Li2SrRuSi in P4/nmm, #129 was studied in r²SCAN, where its conventional cell volume equals 461.8 Å³, its number of atoms in the cell equals 20 and its volume per atom equals 23.09 Å³.
Tl3Nb4O8 in P-6m2, #187 was studied in r²SCAN, where its unit cell volume equals 223.5 Å³, its number of formula units Z equals 1 and its volume per atom equals 14.90 Å³.
CdNbPd2 in P4/mmm was studied in HSE, where its conventional cell volume equals 65.89 Å³, its number of formula units Z equals 1 and its volume per atom equals 16.47 Å³.
VBiO5 in C2/c, #15 was studied in LDA+U, where its volume of the unit cell (28 atoms) equals 429.1 Å³.